First-principles data

compound, space group, method, spin moment of Gd [μB]
GdScS3, Pnma, r2SCAN+D4, 6.97